First-principles data

According to r2SCAN+rVV10, BiBr<sub>6</sub>Gd (space group R3) has a unit cell volume (hexagonal axes, Z = 3) of 841.4 Å³.
According to PET-MAD-S 1.6 (machine-learned potential), PbSi<sub>5</sub>Sn<sub>2</sub> (space group Cm) has a unit cell volume (Z = 2) of 413.5 Å³.
At the r²SCAN level, BaS<sub>4</sub>Y<sub>2</sub> (space group Cmcm) shows a unit cell volume of 727.2 Å³ and a number of atoms in the cell of 28.
According to r2SCAN+rVV10, Sn<sub>2</sub>Te<sub>3</sub> (space group C2/m) has a unit cell volume of 796.4 Å³ and a number of formula units Z of 4.
According to Stillinger-Weber (force field), zinc blende HgSe has a unit cell volume (Z = 4) of 225.2 Å³.
According to TM, ZrSi3O8 (space group Cmmm) has a unit cell volume (Z = 2) of 218.1 Å³.
At the HSE06+D3(BJ) level, Br<sub>22</sub>C<sub>10</sub> (space group P-1) (remark: doubtful: the cells may differ in a second way, such as a distortion that only some of them made, so their differences needn't come from the stated change) shows a unit cell volume of 783.7 Å³, a number of formula units Z of 1 and a volume per atom of 24.49 Å³.
According to r2SCAN+rVV10, AlInLa<sub>2</sub>O<sub>6</sub> (space group Cmc2<sub>1</sub>) has a unit cell volume of 572.4 Å³ and a number of formula units Z of 4.
At the PET-OMat-S (machine-learned potential) level, AgSmTe<sub>2</sub> (space group R-3m) shows a unit cell volume (hexagonal axes) of 364.9 Å³ and a number of formula units Z of 3.
At the PET-OMat-S+D3(BJ) (machine-learned potential) level, Na<sub>2</sub>S (space group P4<sub>2</sub>/mnm) shows a unit cell volume of 159.5 Å³ and a number of atoms in the cell of 6.
According to PET-OMat-S (machine-learned potential), Cs3ScF6 (space group Fm-3m) has a unit cell volume (40 atoms) of 933.1 Å³ and a volume per atom of 23.33 Å³.
According to optB88-vdW, I<sub>3</sub>PbTl (space group Cmcm) has a unit cell volume of 833.4 Å³ and a number of formula units Z of 4.
At the TM level, CoRu7 (space group Fm-3m) shows a unit cell volume (Z = 4) of 422.2 Å³ and a volume per atom of 13.19 Å³.
At the GGA-PBEsol level, AsAuPdSbSr (space group P4/nmm) shows a unit cell volume of 223.2 Å³ and a number of atoms in the cell of 10.
At the r²SCAN level, Pd<sub>9</sub>Pt<sub>2</sub>Rh (space group P4/mmm) shows a unit cell volume of 179.2 Å³ and a number of atoms in the cell of 12.
According to r2SCAN+rVV10, Se<sub>4</sub>SrY<sub>2</sub> (space group Pnma) has a unit cell volume of 771.7 Å³ and a number of atoms in the cell of 28.
According to r2SCAN+U+rVV10, Cl<sub>3</sub>Fe (space group R-3c) has a unit cell volume (hexagonal axes) of 506.2 Å³ and a number of formula units Z of 6.
At the r²SCAN level, AsC<sub>2</sub>PV<sub>4</sub> (space group P-6m2) shows a unit cell volume of 91.12 Å³ and a number of formula units Z of 1.
According to GGA-PBEsol, L10 PtFe (space group P4/mmm) has a unit cell volume of 27.00 Å³, a number of formula units Z of 1 and a volume per atom of 13.50 Å³.
According to HSE06, Zn2WO4 (space group C2/c) has a unit cell volume (28 atoms) of 381.4 Å³ and a volume per atom of 13.62 Å³.
At the rev-vdW-DF2 level, rutile O<sub>2</sub>Os shows a unit cell volume of 64.44 Å³ and a number of formula units Z of 2.
At the GGA-PBEsol level, Cr<sub>9</sub>Ir (space group C2/m) (remark: doubtful) shows a unit cell volume (Z = 2) of 231.9 Å³.
At the PET-OMAD-S (machine-learned potential) level, AgCuSnTe<sub>4</sub>Zn (space group C2) shows a unit cell volume of 475.0 Å³ and a number of atoms in the cell of 16.
According to rVV10, C6H8Al2O4 (space group P-1) has a unit cell volume of 196.3 Å³ and a number of atoms in the cell of 20.